DFT results

La8PdAu2 (C2/m, No. 12) | r²SCAN | mean Bader basin volume (La): 29.1 Å³ | mean Bader basin volume (Pd): 34.6 Å³ | mean Bader basin volume (Au): 35.9 Å³
Zr2Cu2GeSiAs2 (P-4m2, No. 115) | r²SCAN | reflectance (450 nm): 46 % | reflectance (550 nm): 49 % | reflectance (633 nm): 48 % | reflectance (650 nm): 49 %
Nd3S2Cl5 (P2_1/c, No. 14) | r2SCAN+rVV10 | distance to the next valence band: 0.00 eV
magnesium scandium sulfide thiospinel | r2SCAN+rVV10 | density: 2.68 g/cm³ | energy above competing phases: -6 meV/atom | cohesive energy: 5.29 eV/atom
Na2SrSnBr6 (R3) | GGA-PBEsol | lowest optical phonon at the zone centre (negative if imaginary): 41.59 cm⁻¹
YCoC (P4/mmm, No. 123) | r²SCAN | net moment: 0.00 μB/atom
WMg6 (Fm-3m) | GGA-PBEsol | density of states within about 0.2 eV of the Fermi level: 1.075 states/eV per atom | shear modulus (Hill average): 27.25 GPa | Young's modulus (Hill average): 70.37 GPa | elastic constant C11: 78.11 GPa | elastic constant C12: 45.12 GPa | elastic constant C44: 38.16 GPa
Ca2RuSbO7 (Imma, No. 74) | HSE06 | calculated least direct gap: 2.40 eV
ScInTe2 (P-6m2, No. 187), superlattice with a 4 + 4 repeat | r²SCAN | density of states within about 0.4 eV of the Fermi level: 0.381 states/eV per atom
ScHf2ZrC2N2 (P2_1/m, No. 11) | r²SCAN | energy of formation: -1.60 eV/atom
Bi2CdZrO6 (R3, No. 146) | r2SCAN shifted to the HSE06 gap+SOC | refractive index at 589 nm (across c): 2.46 | refractive index at 589 nm (along c): 2.35
Ba2GaNbO6 (Fm-3m) | rMGGAC | calculated smallest direct gap: 3.953 eV